Calculated properties

monoclinic NbW₃Mo₆ (space group No. 11) by r²SCAN → ħω_p 6.94 eV, root-mean-square Fermi velocity 7.90 ×10⁵ m/s, ρ_0 × λ 8.40 ×10⁻¹⁶ Ω m², ω_p,min 6.89 eV, maximum plasma frequency 7.01 eV, resistivity–mean free path product along the best axis 7.83 ×10⁻¹⁶ Ω m²